DFT results

When a missing fluorine atom in SrLa2S2F4 (#139) (Δμ at the growth limit of lowest defect ΔHf) is calculated with r²SCAN with HSE06 band edges, the energy of formation for net charge +1 with the electron chemical potential at the VBM is -1.60 eV and the energy of formation for net charge 0 with the electron chemical potential at the VBM is 1.10 eV.
We ran r²SCAN+rVV10 with HSE06 band edges on a missing tellurium atom in scandium(III) telluride (#70) (32h position, fractional coordinates 0.12, 0.37, 0.54, optimal growth conditions for forming this defect) (remark: further charges may be stable) and found that its energy of formation for net charge +2 with the electron chemical potential at the VBM is 1.20 eV, its energy of formation for net charge +1 with the electron chemical potential at the VBM is 1.76 eV and its energy of formation for net charge 0 with the electron chemical potential at the VBM is 2.35 eV.
When an arsenic-for-antimony substitution in RbSb2 (rubidium antimonide) (#12) (Wyckoff position 4i (0.43, 0, 0.18), at the chemical potential limit that most favours the defect) is calculated with r²SCAN+rVV10 with HSE06 band edges, the energy of formation for net charge 0 with the electron chemical potential at the VBM is 0.02 eV.
We ran r²SCAN+rVV10 with HSE06 band edges on a chlorine-for-sulfur substitution in silicon disulfide (#14) (Wyckoff site 4e at 0.25, 0.14, 0.49, growth conditions giving the lowest defect formation energy) (remark: further charges may be stable) and found that its energy of formation for net charge +1 with the electron chemical potential at the VBM is -0.72 eV, its energy of formation for net charge 0 with the electron chemical potential at the VBM is 1.88 eV and its energy of formation for net charge -1 with the electron chemical potential at the VBM is 4.38 eV.
When S on N's site in Zn2AlO2N (Cmc21) (in equilibrium with the phases into which the crystal would decompose) is calculated with r²SCAN with HSE06 band edges (remark: further charges may be stable), the energy of formation for net charge 0 with the electron chemical potential at the VBM is 3.41 eV.
We ran r²SCAN with HSE06 band edges on the oxygen self-interstitial in β-strontium aluminate (#173) (Δμ at the growth limit of lowest defect ΔHf) (remark: further charges may be stable) and found that its energy of formation for net charge 0 with the electron chemical potential at the VBM is 2.31 eV, its energy of formation for net charge -1 with the electron chemical potential at the VBM is 4.82 eV and its energy of formation for net charge -2 with the electron chemical potential at the VBM is 7.81 eV.
We ran r²SCAN with HSE06 band edges on Si on P's site in LiBeP (P4/nmm) (in the growth that favours it most) and found that its energy of formation for net charge +1 with the electron chemical potential at the VBM is 1.31 eV, its energy of formation for net charge 0 with the electron chemical potential at the VBM is 1.45 eV and its energy of formation for net charge -1 with the electron chemical potential at the VBM is 1.80 eV.
When an oxygen-for-selenium substitution in 3R-indium monoselenide (Wyckoff site 3a, (x, y, z) = (0, 0, 0.49), atomic chemical potentials minimizing the defect formation energy) is calculated with r²SCAN+rVV10 with HSE06 band edges, the energy of formation for net charge 0 with the electron chemical potential at the VBM is 0.88 eV and the energy of formation for net charge -1 with the electron chemical potential at the VBM is 2.64 eV.
We ran r²SCAN with HSE06 band edges on a scandium-for-gallium substitution in indium gallium zinc oxide (#160) (Δμ at the growth limit of lowest defect ΔHf) and found that its energy of formation for net charge 0 with the electron chemical potential at the VBM is 0.42 eV.
We ran r²SCAN+rVV10 with HSE06 band edges on the rubidium self-interstitial in rubidium cadmium chloride (#62) (Δμ at the growth limit of lowest defect ΔHf) (remark: further charges may be stable) and found that its energy of formation for net charge +1 with the electron chemical potential at the VBM is -0.56 eV and its energy of formation for net charge 0 with the electron chemical potential at the VBM is 3.49 eV.
We ran r²SCAN with HSE06 band edges on a magnesium-for-sodium substitution in K2Na4Be2O5 (potassium sodium beryllium oxide) (#136) (Wyckoff site 4e at 0, 0, 0.23, growth conditions giving the lowest defect formation energy) (remark: further charges may be stable) and found that its energy of formation for net charge +1 with the electron chemical potential at the VBM is -2.16 eV and its energy of formation for net charge 0 with the electron chemical potential at the VBM is 1.85 eV.
We ran r²SCAN+rVV10 with HSE06 band edges on a fluorine-for-chlorine substitution in cesium hexachlorogermanate (#225) (Δμ at the growth limit of lowest defect ΔHf) and found that its energy of formation for net charge 0 with the electron chemical potential at the VBM is 0.14 eV.
When a missing bismuth atom in BiCdS2Br (#12) (Δμ at the growth limit of lowest defect ΔHf) is calculated with r²SCAN with HSE06 band edges, the energy of formation for net charge -3 with the electron chemical potential at the VBM is 6.38 eV.
We ran r²SCAN+rVV10 with HSE06 band edges on a missing bismuth atom in Bi4SiSe7 (#164) (defect at 2d (1/3, 2/3, 0.15), optimal synthesis conditions for its formation) (remark: further charges may be stable; By its imaginary polar vibration the perfect crystal would distort at 0 K, and these numbers are for the undistorted form) and found that its energy of formation for net charge 0 with the electron chemical potential at the VBM is 0.58 eV and its energy of formation for net charge -1 with the electron chemical potential at the VBM is 1.21 eV.
We ran r²SCAN with HSE06 band edges on a nitrogen-for-sulfur substitution in TbSF (#129) (Δμ at the growth limit of lowest defect ΔHf) and found that its energy of formation for net charge +1 with the electron chemical potential at the VBM is 1.68 eV and its energy of formation for net charge -1 with the electron chemical potential at the VBM is 3.31 eV.
We ran r²SCAN with HSE06 band edges on hydrogen at an interstitial site in AgZnAsO4 (#82) (in equilibrium with the host's decomposition products) (remark: further charges may be stable) and found that its energy of formation for net charge +1 with the electron chemical potential at the VBM is -0.69 eV and its energy of formation for net charge -1 with the electron chemical potential at the VBM is 4.75 eV.